DFT results

MnFeAl₄ intermetallic (P4/mmm) was studied in r²SCAN (remark: doubtful), where its cell volume (Z = 1) equals 79.30 Å³.
YAu₂Zn₃ intermetallic (P6/mmm) was studied in r²SCAN, where its cell volume (Z = 1) equals 107.3 Å³.